crystal  symmetry  functional  result
barium calcium mercury antimonide BaCaHgSb2  Cmc2_1  r2SCAN  calculated band-gap energy 0.44 eV
TiV2SiC4  P3m1  PET-OMAD-S (machine-learned potential)  elastic constant C44 49.36 GPa; Hill-averaged Poisson ratio 0.345; longitudinal sound speed in the polycrystalline material 8.313 km/s; aggregate shear-wave velocity VS 4.042 km/s; Debye temperature ΘD from the average sound velocity 600.6 K
double perovskite Ba2YIrO6  -  r2SCAN  saturation magnetic polarisation Js 0.16 T; spin polarization at EF -100 %
cesium nickel plutonium sulfide CsNiPuS3  Cmcm  r2SCAN+rVV10  minimum Ni–S interatomic distance 2.26 Å; minimum Pu–S interatomic distance 2.67 Å; minimum Cs–S interatomic distance 3.50 Å